Crystal & Space group & Method & Volume of the conventional unit cell (16 atoms) [Å³] \\
\hline
C1 Ge3 Si2 Sn2 & No. 8 & PET-OMat-S (machine-learned potential) & 352.3 \\